1. Co3Cu4Al7 in No. 123: MACE-MPA-0 (machine-learned potential) elastic stiffness constant C44 91.35 GPa, Poisson's ratio (Voigt–Reuss–Hill average) 0.314
2. LiZrPdGa in No. 216: HSE06 theoretical Eg^dir 1.63 eV, theoretical band-gap energy (incl. SOC) 1.10 eV
3. Mn7Al12 in P-1: r²SCAN shear modulus 78.1 GPa, elastic modulus 184 GPa, Poisson's coefficient ν 0.18, crystallographic density Dx 4.26 g cm⁻³, bulk modulus 95.7 GPa, universal anisotropy factor AU 0.11
4. ZrIr3/InP(100) contact: r²SCAN with HSE06 band edges (remark: this method failed its lab check) Schottky barrier height for electrons 0.30 eV, Schottky barrier height for holes 1.03 eV
5. P63/mmc Ta3AlC2(0001) on Fd-3m Ge(111): r²SCAN+rVV10 (remark: this method failed a lab check: work of separation) work of interfacial separation 3.20 J/m^2
6. amorphous Al50N50, Ta incorporated on the Al site (Ta_Al), avg. over sites: HSE06 (remark: this method failed its lab check in oxides; a learned potential made the glass; only 3 of 6 sites gave a value) defect U_eff, charge state 0 0.72 eV
7. Hf2GeN in P63/mmc, C substituting for N, 1 in 8: r²SCAN mean density of states in a window of roughly ±0.4 eV centred on EF 0.347 states/eV per atom
8. YbPdSn in No. 189: r²SCAN Vzz(Sn) -10.6 ×10²¹ V/m², asymmetry parameter η of the Sn EFG tensor 0.11
9. δ-AuSn in P63/mmc, +0.5% uniaxial strain along [0001]: r²SCAN lowest zone-centre optic mode frequency (negative when imaginary) 49.24 cm⁻¹
10. Mn7AuN2 in No. 123: r²SCAN Au atomic magnetic moment μ(Au) 0.09 μ_B, N atomic magnetic moment μ(N) -0.07 μ_B
11. NiRh3Pt4 in No. 139: r²SCAN B0 250 GPa
12. MgSn(SO4)2 in No. 12, free carriers (electrons): HSE06 with spin–orbit coupling Seebeck coefficient at 600 K and a carrier concentration of 1e+18 cm⁻³ -714 μV K⁻¹, Seebeck coefficient at 600 K and a carrier concentration of 1e+19 cm⁻³ -516 μV K⁻¹, Seebeck coefficient at 600 K and a carrier concentration of 1e+20 cm⁻³ -320 μV K⁻¹, Seebeck coefficient at 600 K and a carrier concentration of 1e+21 cm⁻³ -138 μV K⁻¹